First-principles data

When RbW2O4F5 [C2/m] is calculated with HSE06+D3, the cell volume is 368.9 Å³ and the number of atoms in the cell is 24.

We ran r2SCAN on half-Heusler RuZrTe and found that its cell volume is 249.0 Å³ and its number of atoms in the cell is 12.

We ran PBE on 4H-Ge [#194] and found that its cell volume V is 190.8 Å³ and its number of atoms in the cell is 8.

We ran PET-OMat-S (machine-learned potential) on monoclinic HfGeSiO$_6$ [#3] and found that its unit cell volume is 165.2 Å³ and its number of formula units Z is 1.